Calculated properties

| Compound | Symmetry | Method | Real relative permittivity (n² − k²) at 633 nm | Imaginary part of the dielectric constant at a wavelength of 633 nm |
|---|---|---|---|---|
| La4SbPSe2 | P2/m | r²SCAN+rVV10 | 7.0 | 2.8 |
| Fe3Pt2 | I4/mmm | r2SCAN meta-GGA | 0.45 | 29 |
| ordered MgIn4.5Ga0.5 | P4/mmm | r2SCAN meta-GGA | -43 | 14 |
| Li2PdPtH6 | R-3 | r2SCAN meta-GGA | 0.18 | 10 |